crystal  symmetry  case  theory  result
PbNb2O6  P-31m, trigonal  -  PET-MAD-S 1.6 (machine-learned potential)  lowest optical phonon at the zone centre (negative if imaginary) -92.85 cm⁻¹
Sr2MnRuGe2  P4/nmm  -  r²SCAN  density 5.59 g/cm³; energy above competing phases 1 meV/atom; cohesive energy 4.03 eV/atom; states at Fermi level 0.15 per eV per atom
zincblende GaAs  F-43m, cubic  +1.2% uniaxial strain along [110]  GFN1-xTB (tight binding)  energy relative to the unstrained cell 0.812 meV/atom; uniaxial stress, positive in tension 0.894 GPa
γ-CuTi-type TiAg  -  -  GGA-PBEsol  phonon-limited resistivity at 300 K 10.1 μΩ cm